According to r2SCAN, MnAuSn$_{2}$ in P$\bar{3}$m1, trigonal has a bulk modulus of 71 GPa.
At the LDA level, NbP in I4$_{1}$md, tetragonal shows a density of states within about 0.4 eV of the Fermi level of 0.258 states/eV per atom.
At the r2SCAN+rVV10 shifted to the HSE06 gap level, LiCuIn$_{2}$Te$_{4}$ in I$\bar{4}$, tetragonal shows a refractive index at 589 nm (across c) of 3.49 and a refractive index at 589 nm (along c) of 3.36.
At the r2SCAN+SOC level, conduction-band electrons in KNdTe$_{2}$ in R$\bar{3}$m, rhombohedral shows a highest power factor over relaxation time (300 K) of 13 ×10¹⁰ W/(m K² s), a highest power factor over relaxation time (600 K) of 35 ×10¹⁰ W/(m K² s) and a highest power factor over relaxation time (900 K) of 62 ×10¹⁰ W/(m K² s).
At the MS0 level, Cd incorporated on the Zn sublattice in SrZnOTe in P2$_{1}$, monoclinic (1-in-8 replacement) (remark: doubtful: it includes the strain energy of another functional's geometry) shows a substitution energy of 0.37 eV.
At the r2SCAN level, Cs(BF4)2 in C2/m shows a magnetic moment of 0.09 μB per atom.
At the r2SCAN level, chalcopyrite GaAlAs$_{2}$ (T = 600 K) shows a median free path (heat carriers) of 180 nm, a median speed (heat carriers) of 2.8 km/s and a median lifetime (heat carriers) of 65 ps.
At the r2SCAN+rVV10 level, C$_{14}$H$_{6}$Br$_{2}$S$_{4}$ in P2$_{1}$/c, monoclinic shows a hole mass (along a) of 2.2 m_e and a hole mass (normal to the ab plane) of 37 m_e.
According to r2SCAN, CdZnSi$_{2}$As$_{4}$ in I$\bar{4}$, tetragonal (ε$_{biax}$ = -1% in the (100) plane) has a lowest optical phonon at the zone centre (negative if imaginary) of 62.35 cm⁻¹.
According to r2SCAN+rVV10, P-62m TaN(11-20) on Pm-3m ZrRh3(100) has a shortest distance across of 2.03 Å.
At the r2SCAN level, Ga$_{2}$As$_{2}$Te$_{5}$ in P$\bar{3}$m1, trigonal shows a ratio of the second-greatest to the greatest of the three principal plasma energies of 1, a share of sunlight that a flat surface absorbs of 31 %, a transmittance of daylight through a film 10 nm thick of 13 %, a plasmonic quality −ε1/ε2 at 633 nm of 0.39, a reflectance at 633 nm of 69 % and a contrast of the reflectance between polarisations at 633 nm of 4 points.
At the r2SCAN level, Y$_{3}$Sc$_{2}$Sn$_{3}$ in P6$_{3}$/mcm, hexagonal shows a magnetic moment of 0.09 μB per atom.
According to Boltzmann equation in PET-OMat, on a structure that the potential relaxed and DFT didn't, Sr$_{2}$Co(SeO$_{3}$)$_{3}$ in P$\bar{1}$, triclinic (temperature: 300) has a mean width of the phonons, as a share of their frequency, at 300 K by the Boltzmann equation in a learned potential of 6.18 %, a share of the lattice thermal conductivity that is tunnelling between modes at 300 K by the Boltzmann equation in a learned potential of 42.34 %, a share of the heat-carrying phonons' scattering that is by four-phonon collisions at 300 K by the Boltzmann equation in a learned potential of 20.7 % and a free path beyond which half of the heat is carried at 300 K by the Boltzmann equation in a learned potential of 8.3 nm.
At the r2SCAN+rVV10 level, In2CdF4 in I4/mmm (+3.6% biaxial strain in the (001) plane) shows an energy relative to the unstrained cell of 14.19 meV/atom and a mean in-plane stress, positive in tension of 3.759 GPa.
At the r2SCAN+rVV10 level, Pd$_{2}$PtTe$_{6}$ in C2/m, monoclinic shows a resistivity times mean free path along worst axis of 33.8 ×10⁻¹⁶ Ω m².
According to r2SCAN+D3(BJ)-ATM, a neutral Al-on-Ti antisite in TiAl$_{2}$Cl$_{8}$ in C2/c, monoclinic (periodic cell with 44 atoms) has a net spin moment of the cell of 7 μB and a largest spin moment on one atom of 1.640 μB.
According to r2SCAN, ZrC on AlGaAs2(001) has an interface energy of 0.35 J/m².
At the G0W0+BSE level, Ge$_{2}$H$_{12}$B$_{2}$N$_{2}$ in P2$_{1}$/c, monoclinic shows a binding energy of the lowest direct exciton of 0.905 eV and a refractive index at 589 nm with excitons of 1.782.
According to r2SCAN, tetragonal Al₂Pd₅U in #139 has a field gradient Vzz (Al) of -0.35 ×10²¹ V/m², a field gradient's asymmetry (Al) of 0.00, a quadrupole coupling size (Al) of 1.23 MHz and a highest NQR line (Al) of 0.370 MHz.
At the r2SCAN+rVV10 level, tetragonal BaO$_{2}$ in I4/mmm, tetragonal shows a largest acousto-optic figure of merit for longitudinal sound of 12.10 10⁻¹⁵ s³/kg, a largest Brillouin figure n⁷p²/ρv of 165.4 10⁻⁹ m² s/kg, a change of the mean refractive index with pressure of 4.56 10⁻³ per GPa and a largest stress-optic coefficient of 11.19 per TPa.
At the r2SCAN+U+rVV10 level, Li$_{5}$CrI$_{8}$ in Cmmm, orthorhombic shows a bulk over shear modulus of 1.53, a longitudinal sound speed of 2.84 km/s, a transverse sound speed of 1.68 km/s, a mean sound speed of 1.86 km/s, a Debye temperature of 180 K and a minimum lattice thermal conductivity of 0.36 W/(m K).
According to r2SCAN, Mg$_{2}$(BO$_{3}$)F in Pnma, orthorhombic has a highest mode slope of 6.0 cm-1/GPa, a highest mode Gruneisen parameter of 0.55, a least Gruneisen parameter of modes from 50 cm-1 of -1.4 and a bulk modulus of 130 GPa.
According to r2SCAN, PtAg2Au2 in P-1 has a states at the Fermi level of 0.27 per eV per atom.
According to r2SCAN, Ti8Mo2Os in C2/m has a formation energy of -0.18 eV per atom.
At the PBEsol level, RuAl$_{7}$ in Cmmm, orthorhombic shows a bulk modulus of 116 GPa.
According to SOGGA, TaAs$_{2}$ in C2/m, monoclinic (under uniaxial strain of -3% in the [010] direction) has a volume of 17.2 Å³ per atom.
According to PBEsol+SOC, ScOsGe in P-62m has a plasma energy (a) of 0.97 eV and a plasma energy (c) of 4.0 eV.
At the r2SCAN+rVV10 level, NaUBr4 in C2/m shows a computed least direct gap of 0.89 eV and a computed band gap with spin-orbit coupling of 0.67 eV.
According to r2SCAN with HSE06 band edges, H at an interstitial site in GaAlP$_{2}$ in R3m, rhombohedral (at the defect's most favorable μ limit) has a formation energy with Fermi level at valence band top (charge +1) of 1.05 eV, a formation energy with Fermi level at valence band top (charge 0) of 3.01 eV and a formation energy with Fermi level at valence band top (charge -1) of 3.40 eV.
At the TM level, InGa$_{3}$NAs$_{3}$ in Pm, monoclinic (ε$_{biax}$ = +2% in the (010) plane) shows a density of states within about 0.2 eV of the Fermi level of 0.064 states/eV per atom.
According to r2SCAN, K2ZnPH in P21/m has an energy above hull of 28 meV/atom, a cohesive energy of 2.23 eV/atom and a density of 2.40 g/cm³.
At the r2SCAN+rVV10 level, amorphous Si63B37 oxide (remark: a learned potential made the glass) shows an electronic dielectric constant of 2.11 and a static dielectric constant of 3.58.